Simulation summary

r2SCAN meta-GGA run on NdSe₂ (space group P4/nmm) finished: reflectance at a wavelength of 450 nm = 20 %, reflectance at a wavelength of 550 nm = 21 %, reflectance at a wavelength of 633 nm = 44 %, reflectance at a wavelength of 650 nm = 48 %
r2SCAN meta-GGA run on Ba2Au17 (space group R-3m) finished: reflectance at a wavelength of 450 nm = 44 %, reflectance at a wavelength of 550 nm = 59 %, reflectance at a wavelength of 633 nm = 70 %, reflectance at a wavelength of 650 nm = 71 %
r2SCAN meta-GGA run on IrPt₂Ge₄ (space group C2/m) finished: reflectance at a wavelength of 450 nm = 48 %, reflectance at a wavelength of 550 nm = 52 %, reflectance at a wavelength of 633 nm = 55 %, reflectance at a wavelength of 650 nm = 55 %
r2SCAN meta-GGA run on Mg₃Au₃Ga₂ (space group C2/m) finished: reflectance at a wavelength of 450 nm = 81 %, reflectance at a wavelength of 550 nm = 82 %, reflectance at a wavelength of 633 nm = 81 %, reflectance at a wavelength of 650 nm = 81 %
r2SCAN meta-GGA run on Cu₄ScTe₄ (space group I4̄2m) finished: reflectance at a wavelength of 450 nm = 37 %, reflectance at a wavelength of 550 nm = 34 %, reflectance at a wavelength of 633 nm = 28 %, reflectance at a wavelength of 650 nm = 27 %
r2SCAN meta-GGA run on Ni₃Au₂Al₂ (space group R3̄m) finished: reflectance at a wavelength of 450 nm = 40 %, reflectance at a wavelength of 550 nm = 55 %, reflectance at a wavelength of 633 nm = 60 %, reflectance at a wavelength of 650 nm = 61 %
r2SCAN meta-GGA run on La₂Rh₂Sb (space group P4/mbm) finished: reflectance at a wavelength of 450 nm = 47 %, reflectance at a wavelength of 550 nm = 49 %, reflectance at a wavelength of 633 nm = 53 %, reflectance at a wavelength of 650 nm = 53 %
r2SCAN meta-GGA run on NbRuRhGa (space group I4̄m2) finished: reflectance at a wavelength of 450 nm = 60 %, reflectance at a wavelength of 550 nm = 55 %, reflectance at a wavelength of 633 nm = 52 %, reflectance at a wavelength of 650 nm = 52 %
r2SCAN meta-GGA run on ZrPt2In7 (space group I4/mmm) finished: reflectance at a wavelength of 450 nm = 56 %, reflectance at a wavelength of 550 nm = 59 %, reflectance at a wavelength of 633 nm = 55 %, reflectance at a wavelength of 650 nm = 55 %
r2SCAN meta-GGA run on Ca₃Ag₂Au₄ (space group C2/m) finished: reflectance at a wavelength of 450 nm = 58 %, reflectance at a wavelength of 550 nm = 62 %, reflectance at a wavelength of 633 nm = 58 %, reflectance at a wavelength of 650 nm = 57 %
r2SCAN meta-GGA run on Ba₂PtAu (space group Amm2) finished: reflectance at a wavelength of 450 nm = 43 %, reflectance at a wavelength of 550 nm = 40 %, reflectance at a wavelength of 633 nm = 42 %, reflectance at a wavelength of 650 nm = 42 %
r2SCAN meta-GGA run on MgIrSn4 (space group I4/mcm) finished: reflectance at a wavelength of 450 nm = 58 %, reflectance at a wavelength of 550 nm = 60 %, reflectance at a wavelength of 633 nm = 61 %, reflectance at a wavelength of 650 nm = 61 %
r2SCAN meta-GGA run on ThCr2Si2-type BaRh2As2 (space group I4/mmm) finished: reflectance at a wavelength of 450 nm = 38 %, reflectance at a wavelength of 550 nm = 39 %, reflectance at a wavelength of 633 nm = 40 %, reflectance at a wavelength of 650 nm = 41 %
r2SCAN meta-GGA run on CaTaAs2 (space group R-3m) finished: reflectance at a wavelength of 450 nm = 32 %, reflectance at a wavelength of 550 nm = 30 %, reflectance at a wavelength of 633 nm = 42 %, reflectance at a wavelength of 650 nm = 44 %
r2SCAN meta-GGA run on Pt2Cu3Zn (space group P21/m) finished: reflectance at a wavelength of 450 nm = 53 %, reflectance at a wavelength of 550 nm = 59 %, reflectance at a wavelength of 633 nm = 65 %, reflectance at a wavelength of 650 nm = 66 %
r2SCAN meta-GGA run on Ni₂CoAl (space group I4/mmm) finished: reflectance at a wavelength of 450 nm = 61 %, reflectance at a wavelength of 550 nm = 62 %, reflectance at a wavelength of 633 nm = 63 %, reflectance at a wavelength of 650 nm = 63 %
r2SCAN meta-GGA run on Ti₁₀Ge₃As₃ (space group P6̄2m) finished: reflectance at a wavelength of 450 nm = 45 %, reflectance at a wavelength of 550 nm = 52 %, reflectance at a wavelength of 633 nm = 50 %, reflectance at a wavelength of 650 nm = 52 %
r2SCAN meta-GGA run on Y₂MgCo₂ (space group P4/mbm) finished: reflectance at a wavelength of 450 nm = 60 %, reflectance at a wavelength of 550 nm = 56 %, reflectance at a wavelength of 633 nm = 57 %, reflectance at a wavelength of 650 nm = 57 %
r2SCAN meta-GGA run on La₂PdAu₃Ge₄ (space group P4mm) finished: reflectance at a wavelength of 450 nm = 51 %, reflectance at a wavelength of 550 nm = 53 %, reflectance at a wavelength of 633 nm = 50 %, reflectance at a wavelength of 650 nm = 50 %
r2SCAN meta-GGA run on Mg₆Sn₂N (space group Fm3̄m) finished: reflectance at a wavelength of 450 nm = 61 %, reflectance at a wavelength of 550 nm = 58 %, reflectance at a wavelength of 633 nm = 56 %, reflectance at a wavelength of 650 nm = 58 %
r²SCAN+rVV10 run on La5PtSe4 (space group I4/mmm) finished: reflectance at a wavelength of 450 nm = 19 %, reflectance at a wavelength of 550 nm = 18 %, reflectance at a wavelength of 633 nm = 27 %, reflectance at a wavelength of 650 nm = 32 %
r2SCAN meta-GGA run on Mg₄As₃ (space group I4̄3d) finished: reflectance at a wavelength of 450 nm = 39 %, reflectance at a wavelength of 550 nm = 30 %, reflectance at a wavelength of 633 nm = 23 %, reflectance at a wavelength of 650 nm = 22 %
r2SCAN meta-GGA run on LaRu₂B₆ (space group Immm) finished: reflectance at a wavelength of 450 nm = 41 %, reflectance at a wavelength of 550 nm = 52 %, reflectance at a wavelength of 633 nm = 54 %, reflectance at a wavelength of 650 nm = 54 %
r2SCAN meta-GGA run on Y₂Ti₂Ge₂C (space group I4/mmm) finished: reflectance at a wavelength of 450 nm = 48 %, reflectance at a wavelength of 550 nm = 51 %, reflectance at a wavelength of 633 nm = 48 %, reflectance at a wavelength of 650 nm = 48 %